Crystal; Space group; Theory; Remark; Result
Fe7CoN2; Fm-3m; r2SCAN; -; unit-cell volume (Z = 4) 432.8 Å³
NiCuSn2; P-3m1; PBEsol; -; "unit-cell volume 69.78 Å³; number of formula units Z 1"
Ga2Al3As5; R3m; PET-MAD-S 1.6+D3(BJ) (machine-learned potential); -; "unit-cell volume (hexagonal axes) 675.7 Å³; number of formula units Z 3"
Sc5Al2N7; C2/m; PBE; -; "unit-cell volume 300.6 Å³; number of atoms in the cell 28"
NaBiF6 (sodium hexafluorobismuthate); R-3; r2SCAN; -; "unit-cell volume (hexagonal axes) 375.6 Å³; number of atoms in the cell 24"
BaTiF6; Cmme; SevenNet-l3i5+D3(BJ) (machine-learned potential); -; "unit-cell volume 453.6 Å³; number of formula units Z 4"
MnCo4Fe4; I4/mmm; HSE06; doubtful; "unit-cell volume (Z = 2) 231.3 Å³; volume per atom 12.85 Å³"
HfNb3; Fm-3m; r2SCAN; -; "unit-cell volume 301.8 Å³; number of formula units Z 4"
TaRu; R-3m; r2SCAN; -; "unit-cell volume (hexagonal axes) 97.37 Å³; number of formula units Z 3; volume per atom 16.23 Å³"
ThRuSi3; I4mm; r²SCAN+SOC; -; unit-cell volume (Z = 2) 176.8 Å³
CdHg2Te3; Imm2; PBEsol; -; "unit-cell volume 411.6 Å³; number of formula units Z 2; volume per atom 34.30 Å³"
SOCl2 (thionyl dichloride); P21/c; rev-vdW-DF2; -; unit-cell volume (16 atoms) 368.8 Å³
SnPbGe6Se6Te2; Pm; MACE-MPA-0 (machine-learned potential); -; "unit-cell volume 441.8 Å³; number of atoms in the cell 16"
LiBaF3; Pm-3m; r²SCAN0; -; unit-cell volume (5 atoms) 62.15 Å³
MgSnN2 (magnesium tin nitride); P3m1; PET-OMat-S (machine-learned potential); -; "unit-cell volume 57.82 Å³; number of formula units Z 1"
KHg2InSe4; I222; PBEsol; -; "unit-cell volume 481.3 Å³; number of atoms in the cell 16; volume per atom 30.08 Å³"
Ca2AlNbO6; I4/m; optPBE-vdW; -; "unit-cell volume 227.8 Å³; number of atoms in the cell 20"
CsBaI3; Pnma; PBEsol; -; "unit-cell volume 965.8 Å³; number of atoms in the cell 20"
ScHf4Fe5; P4/mmm; r2SCAN; -; "unit-cell volume 151.6 Å³; number of atoms in the cell 10"
wurtzite aluminum nitride; P63mc; LDA; -; unit-cell volume (4 atoms) 40.59 Å³
Sr4AuIn3; Pmm2; SevenNet-0 (machine-learned potential); -; unit-cell volume (Z = 1) 279.6 Å³
HgZn4SSe4; I-4m2; HSE06; -; "unit-cell volume 472.6 Å³; number of formula units Z 2"
Zr4SiC2; P63/mmc; r2SCAN; -; "unit-cell volume (Z = 2) 233.8 Å³; volume per atom 16.70 Å³"
BaNi(CO3)2; R-3; r²SCAN+U; -; "unit-cell volume (hexagonal axes) 368.4 Å³; number of atoms in the cell 30; volume per atom 12.28 Å³"
Sn5GeSi3C; Cm; r2SCAN; -; unit-cell volume (20 atoms) 498.2 Å³
Ni2AuCd; P4/mmm; PBEsol; -; unit-cell volume (Z = 1) 55.81 Å³
C16H14BrNO2; P21; r²SCAN+rVV10; -; "unit-cell volume 686.8 Å³; number of atoms in the cell 68; volume per atom 10.10 Å³"
Cr12AsP6; P-6; PBE; -; unit-cell volume (Z = 1) 232.2 Å³
FeGa; P6/mmm; HSE06; -; "unit-cell volume 95.09 Å³; number of formula units Z 3; volume per atom 15.85 Å³"
Nb2VGe2; P4/mbm; r2SCAN; -; "unit-cell volume (10 atoms) 159.9 Å³; volume per atom 15.99 Å³"
Y2Rh5P2; P4/mmm; PET-OMat-S (machine-learned potential); -; "unit-cell volume 146.9 Å³; number of formula units Z 1; volume per atom 16.32 Å³"
BaScGeF; P4/nmm; SevenNet-0 (machine-learned potential); -; "unit-cell volume 201.3 Å³; number of formula units Z 2"